First-principles data

We ran DFT-r2SCAN on Cd3(PO4)2 [P21/c] and found that its average Bader charge of Cd is 1.42 e, its average Bader charge of P is 3.86 e and its average Bader charge of O is -1.50 e.

When Sn3AsSe6 [P21/m] is calculated with r2SCAN+rVV10, the average Bader charge of Sn is 1.12 e, the average Bader charge of As is 0.64 e and the average Bader charge of Se is -0.66 e.

When Er2CoAl3 [P63/mmc] is calculated with DFT-r2SCAN, the average Bader charge of Er is 1.32 e, the average Bader charge of Co is -1.64 e and the average Bader charge of Al is -0.34 e.

When Y4CoCu3 [Pmm2] is calculated with DFT-r2SCAN, the average Bader charge of Y is 1.47 e, the average Bader charge of Co is -1.57 e and the average Bader charge of Cu is -1.43 e.

We ran DFT-r2SCAN on Sr3Si5 [Cmcm] and found that its average Bader charge of Sr is 1.34 e and its average Bader charge of Si is -0.80 e.

We ran DFT-r2SCAN on CrRh4CuGa2 [P4/mmm] and found that its average Bader charge of Cr is 1.02 e, its average Bader charge of Rh is -0.60 e, its average Bader charge of Cu is 0.20 e and its average Bader charge of Ga is 0.58 e.

We ran DFT-r2SCAN on Ag2TeS [P1] and found that its average Bader charge of Ag is 0.27 e, its average Bader charge of Te is 0.13 e and its average Bader charge of S is -0.67 e.

When Ca2Rh3IrAs4 [P-4m2] is calculated with DFT-r2SCAN, the average Bader charge of Ca is 1.43 e, the average Bader charge of Rh is -0.50 e, the average Bader charge of Ir is -0.61 e and the average Bader charge of As is -0.18 e.